nickel germanide Ni$_{5}$Ge (C2/m), (100) surface plane, 7.4 Å film by PBEsol+DMFT → Sommerfeld coefficient 49.740 mJ/(mol K²)
beta-niobium hemicarbide (Nb2C), (10-10) surface plane, 6.2 Å film by PBEsol+DMFT → Sommerfeld coefficient 2.685 mJ/(mol K²)
ordered Ba$_{0.5}$Ca$_{0.5}$NiSi (P4mm) by PBEsol+DMFT → Sommerfeld coefficient 5.136 mJ/(mol K²)
CoTe5 (Cmmm) by PBEsol+DMFT → Sommerfeld coefficient 10.782 mJ/(mol K²)
Ti3Te4 (R-3m), on the lattice of Sn3Te4 by PBEsol+DMFT → Sommerfeld coefficient 52.409 mJ/(mol K²)
chromium tetraboride (CrB4) (Pnnm) by PBEsol+DMFT → Sommerfeld coefficient 1.160 mJ/(mol K²)
HfNbSn intermetallic (I4mm) by PBEsol+DMFT → Sommerfeld coefficient 8.325 mJ/(mol K²)
Ti2Ge (I4/mmm) by PBEsol+DMFT → Sommerfeld coefficient 4.935 mJ/(mol K²)
AsBHfTi (P6$_{3}$mc) by PBEsol+DMFT → Sommerfeld coefficient 3.448 mJ/(mol K²)
CoPt$_{2}$Ni intermetallic (R-3m) by PBEsol+DMFT → Sommerfeld coefficient 95.56 mJ/(mol K²)
hexagonal close-packed titanium (Ti) by PBEsol+DMFT → Sommerfeld coefficient 2.554 mJ/(mol K²); vs expt.: Sommerfeld coefficient 3.35 mJ/(mol K²) (hcp, specific heat)
Co4Pt5Ni (P4/mmm) by PBEsol+DMFT → Sommerfeld coefficient 195.3 mJ/(mol K²)
strontium iron boride SrFeB (P4/nmm), (100) surface plane, 7.4 Å film by PBEsol+DMFT → Sommerfeld coefficient 13.950 mJ/(mol K²)
CoPtAg2Al4 (P4mm) by PBEsol+DMFT → Sommerfeld coefficient 12.816 mJ/(mol K²)
CoAu$_{4}$Ni$_{2}$Cu intermetallic (P4mm) by PBEsol+DMFT → Sommerfeld coefficient 38.496 mJ/(mol K²)
L12 trinickel aluminide (Ni3Al), +2.4% biaxial strain in the (110) plane by PBEsol+DMFT → Sommerfeld coefficient 22.304 mJ/(mol K²); vs expt.: unstrained Ni3Al (Cu3Au type, Pm-3m): Sommerfeld coefficient 26 mJ/(mol K²)